First-principles data

Q: What does r2SCAN meta-GGA give for the Ta-Ru-Ir-Zn compound TaRuIrZn (F-43m, no. 216)?
A: The plasma frequency is 1.23 eV, the rms Fermi velocity is 3.55 ×10⁵ m/s and the resistivity times mean free path is 132 ×10⁻¹⁶ Ω m².

Task: estimate the r2SCAN meta-GGA result for lanthanum platinum boride (La2Pt5B) (I4mm, no. 107).
Answer: plasma frequency 4.20 eV, rms Fermi velocity 7.68 ×10⁵ m/s, resistivity times mean free path 22.2 ×10⁻¹⁶ Ω m², lowest plasma frequency 2.42 eV, highest plasma frequency 4.86 eV and resistivity times mean free path along best axis 16.9 ×10⁻¹⁶ Ω m²

Q: What does r2SCAN meta-GGA give for barium copper silicide (BaCu4Si2) (I4/mcm, no. 140)?
A: The plasma frequency is 4.64 eV, the rms Fermi velocity is 6.07 ×10⁵ m/s, the resistivity times mean free path is 15.1 ×10⁻¹⁶ Ω m², the lowest plasma frequency is 4.37 eV, the highest plasma frequency is 5.13 eV and the resistivity times mean free path along best axis is 12.3 ×10⁻¹⁶ Ω m².

Task: estimate the r2SCAN meta-GGA result for ScMgZr6 (Amm2).
Answer: plasma frequency 2.16 eV, rms Fermi velocity 2.15 ×10⁵ m/s, resistivity times mean free path 24.8 ×10⁻¹⁶ Ω m², lowest plasma frequency 1.87 eV, highest plasma frequency 2.46 eV and resistivity times mean free path along best axis 19.6 ×10⁻¹⁶ Ω m²

Q: What does r2SCAN meta-GGA give for niobium iron silicide (NbFeSi) (Cmcm, no. 63)?
A: The plasma frequency is 2.52 eV, the rms Fermi velocity is 2.68 ×10⁵ m/s, the resistivity times mean free path is 22.8 ×10⁻¹⁶ Ω m², the lowest plasma frequency is 2.51 eV, the highest plasma frequency is 2.54 eV and the resistivity times mean free path along best axis is 22.4 ×10⁻¹⁶ Ω m².

Task: estimate the r2SCAN meta-GGA result for YMgRh (P-62m).
Answer: plasma frequency 3.34 eV, rms Fermi velocity 4.21 ×10⁵ m/s, resistivity times mean free path 20.3 ×10⁻¹⁶ Ω m², lowest plasma frequency 3.34 eV, highest plasma frequency 3.35 eV and resistivity times mean free path along best axis 20.2 ×10⁻¹⁶ Ω m²

Task: estimate the r2SCAN meta-GGA result for the Y-Rh-Zn compound YRh2Zn2 (P4/mbm, no. 127).
Answer: plasma frequency 3.99 eV, rms Fermi velocity 6.40 ×10⁵ m/s, resistivity times mean free path 20.4 ×10⁻¹⁶ Ω m², lowest plasma frequency 3.01 eV, highest plasma frequency 4.40 eV and resistivity times mean free path along best axis 17.1 ×10⁻¹⁶ Ω m²

Task: estimate the r2SCAN meta-GGA result for the Mn-Pd-Pt compound Mn5PdPt4 (Pmmm, no. 47).
Answer: plasma frequency 2.54 eV, rms Fermi velocity 6.51 ×10⁵ m/s, resistivity times mean free path 53.4 ×10⁻¹⁶ Ω m², lowest plasma frequency 2.28 eV, highest plasma frequency 2.67 eV and resistivity times mean free path along best axis 46.3 ×10⁻¹⁶ Ω m²

Q: What does r2SCAN meta-GGA give for the Ba-Mg-Cu-Ga compound BaMgCuGa (R3m, no. 160)?
A: The plasma frequency is 3.38 eV, the rms Fermi velocity is 4.97 ×10⁵ m/s, the resistivity times mean free path is 24.4 ×10⁻¹⁶ Ω m², the lowest plasma frequency is 2.68 eV, the highest plasma frequency is 3.68 eV and the resistivity times mean free path along best axis is 23.3 ×10⁻¹⁶ Ω m².

Q: What does r2SCAN meta-GGA give for the Sr-Ca-Pd-Zn compound SrCaPd2Zn (Imm2, no. 44)?
A: The plasma frequency is 4.66 eV, the rms Fermi velocity is 6.58 ×10⁵ m/s, the resistivity times mean free path is 15.8 ×10⁻¹⁶ Ω m², the lowest plasma frequency is 4.08 eV, the highest plasma frequency is 5.40 eV and the resistivity times mean free path along best axis is 12.7 ×10⁻¹⁶ Ω m².

Task: estimate the r2SCAN meta-GGA result for lanthanum manganese copper phosphide (LaMnCuP2) (I-4m2, no. 119).
Answer: plasma frequency 1.88 eV, rms Fermi velocity 3.59 ×10⁵ m/s, resistivity times mean free path 53.1 ×10⁻¹⁶ Ω m², lowest plasma frequency 1.85 eV, highest plasma frequency 1.94 eV and resistivity times mean free path along best axis 49.5 ×10⁻¹⁶ Ω m²

Task: estimate the r2SCAN meta-GGA result for NiRh3 (Pmmm).
Answer: plasma frequency 6.65 eV, rms Fermi velocity 3.94 ×10⁵ m/s, resistivity times mean free path 4.98 ×10⁻¹⁶ Ω m², lowest plasma frequency 6.09 eV, highest plasma frequency 7.32 eV and resistivity times mean free path along best axis 4.33 ×10⁻¹⁶ Ω m²

Task: estimate the r2SCAN meta-GGA result for the Fe-Ni compound FeNi2 (Cm, no. 8).
Answer: plasma frequency 6.13 eV, rms Fermi velocity 4.51 ×10⁵ m/s, resistivity times mean free path 8.47 ×10⁻¹⁶ Ω m², lowest plasma frequency 5.47 eV, highest plasma frequency 6.92 eV and resistivity times mean free path along best axis 5.74 ×10⁻¹⁶ Ω m²

Q: What does r2SCAN meta-GGA give for the Mg-Cu-Al compound Mg2Cu2Al (Immm, no. 71)?
A: The plasma frequency is 6.53 eV, the rms Fermi velocity is 9.48 ×10⁵ m/s, the resistivity times mean free path is 11.7 ×10⁻¹⁶ Ω m², the lowest plasma frequency is 4.99 eV, the highest plasma frequency is 7.79 eV and the resistivity times mean free path along best axis is 8.71 ×10⁻¹⁶ Ω m².

Q: What does r2SCAN meta-GGA give for the U-Al compound UAl4 (Imma, no. 74)?
A: The plasma frequency is 2.54 eV, the rms Fermi velocity is 3.84 ×10⁵ m/s, the resistivity times mean free path is 31.6 ×10⁻¹⁶ Ω m², the lowest plasma frequency is 2.06 eV, the highest plasma frequency is 3.04 eV and the resistivity times mean free path along best axis is 23.6 ×10⁻¹⁶ Ω m².

Task: estimate the r2SCAN meta-GGA result for the Ca-Ag-Ga compound Ca3Ag9Ga2 (Immm, no. 71).
Answer: plasma frequency 4.50 eV, rms Fermi velocity 6.84 ×10⁵ m/s, resistivity times mean free path 17.9 ×10⁻¹⁶ Ω m², lowest plasma frequency 3.69 eV, highest plasma frequency 5.66 eV and resistivity times mean free path along best axis 11.8 ×10⁻¹⁶ Ω m²